DFT results

- RbCa2BrF4 (P4mm): r²SCAN+rVV10 total spin moment 0.00 μB per formula unit